Calculated properties

Lu2O2Po (space group I4/mmm, #139) | DFT (r2SCAN) | average electron effective mass: 1.00 m_e
Bi2HgRb4 (space group R-3m, #166) | r2SCAN+rVV10 | average electron effective mass: 0.23 m_e
Br6In2MgMn (space group P-1, #2) | r2SCAN+U+rVV10 | average electron effective mass: 0.44 m_e
AgBiO2 (space group C2/m, #12) | DFT (r2SCAN) | average electron effective mass: 0.49 m_e
Mn5NbO24P6 (space group P1, #1) | r2SCAN+U | average electron effective mass: 2.60 m_e
MgSe (space group P4_2/mnm, #136) | GLLB-SC | average electron effective mass: 0.25 m_e
PuSe4SrTl2 (space group P2/m, #10) | r2SCAN+rVV10 | average electron effective mass: 14.00 m_e
CuLi2O2 (space group C2/m, #12) | DFT (r2SCAN) | average electron effective mass: 4.60 m_e
Pa2PbPd2S6 (space group P-1, #2) | DFT (r2SCAN) | average electron effective mass: 2.50 m_e
Al2Br8InRb (space group R-3, #148) | r2SCAN+rVV10 | average electron effective mass: 0.52 m_e
RbZnScBr6 (space group P312) | r2SCAN+rVV10 | average electron effective mass: 2.20 m_e
LiO2Sc (space group P6_3/mmc, #194) | r2SCAN+D3(BJ)-ATM | average electron effective mass: 0.60 m_e
C6H3Cl3 (space group C2/c, #15) | r2SCAN+D3(BJ) | average electron effective mass: 3.76 m_e
UV2O8 (space group Pnma) | DFT (r2SCAN) | average electron effective mass: 13.00 m_e
CaFO (space group C2/m, #12) | DFT-PBEsol | average electron effective mass: 1.30 m_e
Bi2Se3 (space group P31c, #159), -1% biaxial strain in the (10-10) plane | PBEsol+D3(BJ) | average electron effective mass: 0.24 m_e [experiment: unstrained Bi2Se3 (trigonal, R-3m): electron mass 0.15 m_e (density-of-states)]
MnO8P2SrZn (space group P-1, #2) | r2SCAN+U | average electron effective mass: 0.52 m_e
O6PrSe2Tl (space group C2/c, #15) | DFT (r2SCAN) | average electron effective mass: 1.30 m_e
Br6PRb (space group C2/m, #12) | DFT (r2SCAN) | average electron effective mass: 0.59 m_e
CeNa2ScSe4 (space group P2/m, #10) | r2SCAN+rVV10 | average electron effective mass: 0.80 m_e
ordered Cd0.25Zn0.75Se0.25Te0.75 (space group R3m, #160) | r2SCAN+D4 | average electron effective mass: 0.12 m_e
AsSe6Y3 (space group Cmc2_1, #36) | r2SCAN+rVV10 | average electron effective mass: 0.65 m_e
BaCa(O2)2 (space group P-1) | DFT (r2SCAN) | average electron effective mass: 0.69 m_e
MgS3Sr2 (space group P-3m1, #164) | DFT-PBEsol | average electron effective mass: 0.42 m_e
Al2BIn2N5 (space group R3m, #160) | DFT-PBEsol | average electron effective mass: 0.18 m_e
Br3NdPm (space group C2/m, #12) | r2SCAN+rVV10 | average electron effective mass: 1.50 m_e
O2Rb3Tl (space group Pmmn, #59) | r2SCAN+rVV10 | average electron effective mass: 0.88 m_e
ZnCoC4N4Se4 (space group I-4) | DFT (r2SCAN) | average electron effective mass: 2.41 m_e
BaEu2O7Ti2 (space group I4/mmm, #139) | DFT (r2SCAN) | average electron effective mass: 2.50 m_e
V2O3 (space group P-1) | r2SCAN+U | average electron effective mass: 6.70 m_e
ordered In0.75Ga1.25O3 (space group Ia-3d, #230) | r2SCAN, without spin-orbit coupling, over all directions | average electron effective mass: 0.23 m_e
C13H15ClN2O (space group P2_1, #4) | r2SCAN+rVV10 | average electron effective mass: 3.50 m_e